First-principles data

Crystal	Space group	Method	Result
Ba4Mn2TaSbO11F	Cmc2_1, orthorhombic	DFT (r2SCAN)	unit cell volume 1145 Å³; number of formula units Z 4
Zr3TiO	Pm-3m, cubic	PBEsol+U	unit cell volume 87.50 Å³; number of formula units Z 1; volume per atom 17.50 Å³
fluorite-type BaCl2	-	r²SCAN+D3(BJ)	cell volume V (Z = 4) 390.3 Å³; volume per atom 32.53 Å³
SrEuGe4	I-4m2, tetragonal	PET-OMat-S (machine-learned potential)	unit cell volume (Z = 2) 302.0 Å³
CoRu2Sb	Fm-3m, cubic	DFT (r2SCAN)	unit cell volume 230.9 Å³; number of formula units Z 4
tetragonal TlSe	-	r²SCAN+rVV10	unit cell volume (16 atoms) 452.3 Å³
AgIO3	Pca21	r²SCAN+rVV10	cell volume V (40 atoms) 601.6 Å³; volume per atom 15.04 Å³
KCuMnO4	P21/m	r²SCAN+U	conventional cell volume (Z = 2) 183.3 Å³; volume per atom 13.09 Å³
Lu2CoAl8	P4/mmm, tetragonal	PET-OMAD-S (machine-learned potential)	cell volume (Z = 1) 186.9 Å³; volume per atom 16.99 Å³
Th2N2Se	P-3m1, trigonal	LAK	unit cell volume 104.9 Å³; number of atoms in the cell 5; volume per atom 20.99 Å³
CsPt3Pb3	R-3m, rhombohedral	DFT (r2SCAN)	cell volume (hexagonal axes) 609.6 Å³; number of formula units Z 3
Sc2PdNi3Al2	P3m1	PET-OMat-S (machine-learned potential)	cell volume (8 atoms) 122.2 Å³; volume per atom 15.28 Å³